Simulation summary

| formula | symmetry | case | theory | remark | result | measured |
|---|---|---|---|---|---|---|
| bixbyite In2O3 | Ia-3 | Hf on In's site next to Mo on In's site | hybrid DFT (HSE06) | Hf_In–Mo_In(+4) may not be converged; shallow levels aren't counted | q_max (most positive stable charge) 4 e | - |
| K2BaW2O8 | R-3m, No. 166 | - | TPSS | - | electron effective mass m* 0.51 m_e | - |
| cesium cyclopentadienide | Pnma, No. 62 | - | r2SCAN+rVV10 and r2SCAN | - | dimensionless Fröhlich coupling strength for electrons 3.54; electron-polaron binding energy Eb 79 meV; m*_pol (electron) 3.6 m_e; effective longitudinal optical phonon frequency 22 meV | - |
| Ti10GaSb5 | I422 | - | DFT (r2SCAN) | - | stiffness coefficient c11 236 GPa; stiffness coefficient c12 96.8 GPa; stiffness coefficient c13 66.3 GPa; stiffness coefficient c33 200 GPa; stiffness coefficient c44 48.6 GPa; stiffness coefficient c66 83.9 GPa | - |
| ScAl2 | P6_3/mmc, No. 194 | - | DFT (r2SCAN) | - | formation energy -0.52 eV/atom | ScAl2 (Fd-3m): formation enthalpy = -141.6 kJ/mol, or -0.4892 eV/atom (reaction calorimetry) |
| Pm-3n Nb3Te(100) on Pnma YScO3(100) | - | - | r2SCAN+rVV10 | this method failed a lab check: work of separation | ideal work of separation 1.70 J/m² | - |
| PrPmO2S | P3m1, No. 156 | - | DFT (r2SCAN) | - | formation energy -3.37 eV/atom | - |
| Ba3Cu3Ga8 | Immm, No. 71 | - | DFT (r2SCAN) | - | product of resistivity and electron mean free path along the least favourable axis 34.1 ×10⁻¹⁶ Ω m² | - |
| Rh2GeBi | Pmc2_1, No. 26 | - | DFT (r2SCAN) | - | formation energy -0.33 eV/atom | - |
| ScGeSe3 | Cmc21 | - | r2SCAN+rVV10 | - | formation energy -1.04 eV/atom | - |
| β′-NbRu (111)/β-ZrMo2O8 (20-1) | - | - | r2SCAN+rVV10 with HSE06 band edges | this method failed a lab check: a barrier's change between two metals on one substrate | Ec − EF at the interface 0.373 eV; EF − Ev at the interface 3.96 eV | - |
| SrCaNF | R3m, No. 160 | fluorine-site oxygen (OF) | r2SCAN with HSE06 band edges | further charges may be stable | ε(0/-1) − Ev 0.66 eV; Ec − ε(0/-1) 2.19 eV | - |